Computed values

With r2SCAN+U, we obtain for Ni2Pd3O8 (C2/m) a field gradient Vzz (Ni) of 3.10 ×10²¹ V/m², a field gradient's asymmetry (Ni) of 0.09, a quadrupole coupling size (Ni) of 12.1 MHz and a highest NQR line (Ni) of 6.07 MHz.
Calculations on Ca(OH)Br (P6$_3$mc) with r2SCAN meta-GGA yield a field gradient Vzz (Br) of 6.96 ×10²¹ V/m², a field gradient's asymmetry (Br) of 0.00, a quadrupole coupling size (Br) of 52.0 MHz and a highest NQR line (Br) of 26.0 MHz.
With r2SCAN meta-GGA, we obtain for Fe$_2$Co$_8$Ni (C2/m) a field gradient Vzz (Fe) of 1.34 ×10²¹ V/m², a field gradient's asymmetry (Fe) of 0.61, a field gradient Vzz (Ni) of -2.11 ×10²¹ V/m², a field gradient's asymmetry (Ni) of 0.39, a quadrupole coupling size (Ni) of 8.27 MHz and a highest NQR line (Ni) of 4.24 MHz.
With r2SCAN+rVV10, we obtain for CaZnBi (C2/m) a field gradient Vzz (Ca) of -0.78 ×10²¹ V/m², a field gradient's asymmetry (Ca) of 0.54, a quadrupole coupling size (Ca) of 0.771 MHz, a highest NQR line (Ca) of 0.160 MHz, a field gradient Vzz (Zn) of 5.31 ×10²¹ V/m² and a field gradient's asymmetry (Zn) of 0.78.
With r2SCAN meta-GGA, we obtain for CaCo$_2$AsN (Cmcm) a field gradient Vzz (Ca) of 2.29 ×10²¹ V/m², a field gradient's asymmetry (Ca) of 0.54, a quadrupole coupling size (Ca) of 2.26 MHz, a highest NQR line (Ca) of 0.469 MHz, a field gradient Vzz (Co) of 3.20 ×10²¹ V/m² and a field gradient's asymmetry (Co) of 0.07.
With r2SCAN meta-GGA, we obtain for ThSiO$_4$ (I4$_1$/amd) a field gradient Vzz (O) of 4.87 ×10²¹ V/m², a field gradient's asymmetry (O) of 0.16, a quadrupole coupling size (O) of 3.01 MHz and a highest NQR line (O) of 0.900 MHz.
With r2SCAN+U, we obtain for AlNpO3 (R-3c) a field gradient Vzz (Al) of 0.061 ×10²¹ V/m², a field gradient's asymmetry (Al) of 0.00, a quadrupole coupling size (Al) of 0.216 MHz, a highest NQR line (Al) of 0.065 MHz, a field gradient Vzz (O) of 1.36 ×10²¹ V/m² and a field gradient's asymmetry (O) of 0.29.
With r2SCAN meta-GGA, we obtain for Ca$_2$Ni$_3$AgAs$_4$ (P$\bar{4}$m2) a field gradient Vzz (Ca) of 0.56 ×10²¹ V/m², a field gradient's asymmetry (Ca) of 0.49, a quadrupole coupling size (Ca) of 0.551 MHz, a highest NQR line (Ca) of 0.115 MHz, a field gradient Vzz (Ag) of 0.23 ×10²¹ V/m² and a field gradient's asymmetry (Ag) of 0.00.
With r2SCAN+rVV10, we obtain for ZrGeSe3S (No. 36) a field gradient Vzz (Zr) of -2.50 ×10²¹ V/m², a field gradient's asymmetry (Zr) of 0.48, a quadrupole coupling size (Zr) of 10.7 MHz, a highest NQR line (Zr) of 3.07 MHz, a field gradient Vzz (Ge) of -13.4 ×10²¹ V/m² and a field gradient's asymmetry (Ge) of 0.05.
Calculations on SrLa2HfO6 (R3) with r2SCAN meta-GGA yield a field gradient Vzz (Sr) of 5.48 ×10²¹ V/m², a field gradient's asymmetry (Sr) of 0.00, a quadrupole coupling size (Sr) of 40.4 MHz, a highest NQR line (Sr) of 6.74 MHz, a field gradient Vzz (Hf) of 6.73 ×10²¹ V/m² and a field gradient's asymmetry (Hf) of 0.00.
With r2SCAN+U+rVV10, we obtain for Cu2Mg2(PO4)2(OH)2·5H2O (C2/c) a field gradient Vzz (Cu) of -16.2 ×10²¹ V/m², a field gradient's asymmetry (Cu) of 0.23, a quadrupole coupling size (Cu) of 86.4 MHz, a highest NQR line (Cu) of 43.6 MHz, a field gradient Vzz (Mg) of 0.33 ×10²¹ V/m² and a field gradient's asymmetry (Mg) of 0.42.
Calculations on GaRhO$_3$ (Cmc2$_1$) with r2SCAN+rVV10 yield a field gradient Vzz (Ga) of 12.5 ×10²¹ V/m², a field gradient's asymmetry (Ga) of 0.12, a quadrupole coupling size (Ga) of 51.6 MHz, a highest NQR line (Ga) of 25.9 MHz, a field gradient Vzz (Rh) of -5.47 ×10²¹ V/m² and a field gradient's asymmetry (Rh) of 0.20.
With r2SCAN meta-GGA, we obtain for NbPdPtAl (P4mm) a field gradient Vzz (Nb) of -1.46 ×10²¹ V/m², a field gradient's asymmetry (Nb) of 0.00, a quadrupole coupling size (Nb) of 11.3 MHz, a highest NQR line (Nb) of 1.89 MHz, a field gradient Vzz (Pd) of 2.51 ×10²¹ V/m² and a field gradient's asymmetry (Pd) of 0.00.
With r2SCAN meta-GGA, we obtain for MgV$_4$Ir$_5$ (P4/mmm) a field gradient Vzz (Mg) of -0.17 ×10²¹ V/m², a field gradient's asymmetry (Mg) of 0.00, a quadrupole coupling size (Mg) of 0.841 MHz and a highest NQR line (Mg) of 0.252 MHz.
Calculations on Zr$_2$V$_3$Pt (P6$_3$/mmc) with r2SCAN meta-GGA yield a field gradient Vzz (Zr) of -3.39 ×10²¹ V/m², a field gradient's asymmetry (Zr) of 0.11, a quadrupole coupling size (Zr) of 14.4 MHz, a highest NQR line (Zr) of 4.32 MHz, a field gradient Vzz (V) of -2.10 ×10²¹ V/m² and a field gradient's asymmetry (V) of 0.64.
With r2SCAN meta-GGA, we obtain for CoNiZn$_2$ (P4/mmm) a field gradient Vzz (Co) of -2.27 ×10²¹ V/m², a field gradient's asymmetry (Co) of 0.02, a quadrupole coupling size (Co) of 23.1 MHz, a highest NQR line (Co) of 4.94 MHz, a field gradient Vzz (Ni) of -1.39 ×10²¹ V/m² and a field gradient's asymmetry (Ni) of 0.41.
Calculations on NiTeS$_2$ (R$\bar{3}$m) with r2SCAN meta-GGA yield a field gradient Vzz (Ni) of 0.74 ×10²¹ V/m², a field gradient's asymmetry (Ni) of 0.28, a quadrupole coupling size (Ni) of 2.91 MHz, a highest NQR line (Ni) of 1.47 MHz, a field gradient Vzz (Te) of 49.4 ×10²¹ V/m² and a field gradient's asymmetry (Te) of 0.01.
With r2SCAN meta-GGA, we obtain for NaBiMoO$_4$(SO$_4$) (I$\bar{4}$) a field gradient Vzz (S) of 0.80 ×10²¹ V/m², a field gradient's asymmetry (S) of 0.00, a quadrupole coupling size (S) of 1.35 MHz and a highest NQR line (S) of 0.673 MHz.
With r2SCAN meta-GGA, we obtain for Hf3Co2Si3 (Cmcm) a field gradient Vzz (Co) of 3.22 ×10²¹ V/m², a field gradient's asymmetry (Co) of 0.79, a quadrupole coupling size (Co) of 32.7 MHz and a highest NQR line (Co) of 6.54 MHz.
With r2SCAN meta-GGA, we obtain for Cu$_2$Au$_4$Al (I4/mmm) a field gradient Vzz (Cu) of -1.74 ×10²¹ V/m², a field gradient's asymmetry (Cu) of 0.22, a quadrupole coupling size (Cu) of 9.26 MHz, a highest NQR line (Cu) of 4.67 MHz, a field gradient Vzz (Al) of -0.47 ×10²¹ V/m² and a field gradient's asymmetry (Al) of 0.00.
With r2SCAN meta-GGA, we obtain for Y$_3$ZrPd$_{12}$ (P4/mmm) a field gradient Vzz (Zr) of -0.62 ×10²¹ V/m², a field gradient's asymmetry (Zr) of 0.00, a quadrupole coupling size (Zr) of 2.62 MHz and a highest NQR line (Zr) of 0.787 MHz.
With r2SCAN meta-GGA, we obtain for Sc$_2$ZrZn$_6$ (P6/mmm) a field gradient Vzz (Sc) of -2.58 ×10²¹ V/m², a field gradient's asymmetry (Sc) of 0.00, a quadrupole coupling size (Sc) of 13.7 MHz, a highest NQR line (Sc) of 2.94 MHz, a field gradient Vzz (Zr) of -8.93 ×10²¹ V/m² and a field gradient's asymmetry (Zr) of 0.00.
With r2SCAN meta-GGA, we obtain for Bi$_4$NbO$_8$Br (Pbcn) a field gradient Vzz (Nb) of 5.45 ×10²¹ V/m², a field gradient's asymmetry (Nb) of 0.24, a quadrupole coupling size (Nb) of 42.2 MHz, a highest NQR line (Nb) of 6.99 MHz, a field gradient Vzz (Br) of 3.89 ×10²¹ V/m² and a field gradient's asymmetry (Br) of 0.27.
Calculations on ZrTi$_5$Ru$_4$ (P4/mmm) with r2SCAN meta-GGA yield a field gradient Vzz (Zr) of -1.85 ×10²¹ V/m², a field gradient's asymmetry (Zr) of 0.00, a quadrupole coupling size (Zr) of 7.87 MHz and a highest NQR line (Zr) of 2.36 MHz.
With r2SCAN meta-GGA, we obtain for MgZr$_3$Rh$_4$ (R$\bar{3}$m) a field gradient Vzz (Mg) of 0.20 ×10²¹ V/m², a field gradient's asymmetry (Mg) of 0.00, a quadrupole coupling size (Mg) of 0.971 MHz and a highest NQR line (Mg) of 0.291 MHz.
With r2SCAN meta-GGA, we obtain for BaGa$_2$Sb$_2$O$_7$ (R32) a field gradient Vzz (Ba) of -4.02 ×10²¹ V/m², a field gradient's asymmetry (Ba) of 0.00, a quadrupole coupling size (Ba) of 23.0 MHz, a highest NQR line (Ba) of 11.5 MHz, a field gradient Vzz (Ga) of -1.21 ×10²¹ V/m² and a field gradient's asymmetry (Ga) of 0.00.
Calculations on Ag$_2$MgP$_2$S$_6$ (C2/c) with r2SCAN meta-GGA yield a field gradient Vzz (Ag) of 14.0 ×10²¹ V/m², a field gradient's asymmetry (Ag) of 0.02, a field gradient Vzz (Mg) of -0.52 ×10²¹ V/m², a field gradient's asymmetry (Mg) of 0.75, a quadrupole coupling size (Mg) of 2.50 MHz and a highest NQR line (Mg) of 0.689 MHz.
Calculations on Ba$_2$CdS$_3$ (Pnma) with r2SCAN+rVV10 yield a field gradient Vzz (Cd) of -1.13 ×10²¹ V/m² and a field gradient's asymmetry (Cd) of 0.57.
With r2SCAN+rVV10, we obtain for NaTlGeCl$_4$ (P2$_1$/m) a field gradient Vzz (Na) of -0.84 ×10²¹ V/m², a field gradient's asymmetry (Na) of 0.30, a quadrupole coupling size (Na) of 2.10 MHz, a highest NQR line (Na) of 1.07 MHz, a field gradient Vzz (Tl) of -22.0 ×10²¹ V/m² and a field gradient's asymmetry (Tl) of 0.30.
Calculations on TaB$_2$ (I4$_1$/amd) with r2SCAN meta-GGA yield a field gradient Vzz (Ta) of -5.45 ×10²¹ V/m², a field gradient's asymmetry (Ta) of 0.00, a quadrupole coupling size (Ta) of 418 MHz, a highest NQR line (Ta) of 89.5 MHz, a field gradient Vzz (B) of 0.24 ×10²¹ V/m² and a field gradient's asymmetry (B) of 0.68.
Calculations on SrCu$_2$Ga (R$\bar{3}$m) with r2SCAN meta-GGA yield a field gradient Vzz (Sr) of -7.56 ×10²¹ V/m², a field gradient's asymmetry (Sr) of 0.00, a quadrupole coupling size (Sr) of 55.8 MHz, a highest NQR line (Sr) of 9.29 MHz, a field gradient Vzz (Cu) of 6.39 ×10²¹ V/m² and a field gradient's asymmetry (Cu) of 0.00.
Calculations on KLiUTe3 (Cmcm) with r2SCAN+rVV10 yield a field gradient Vzz (K) of 0.198 ×10²¹ V/m², a field gradient's asymmetry (K) of 0.33, a quadrupole coupling size (K) of 0.288 MHz, a highest NQR line (K) of 0.147 MHz, a field gradient Vzz (Li) of -0.03 ×10²¹ V/m² and a field gradient's asymmetry (Li) of 0.84.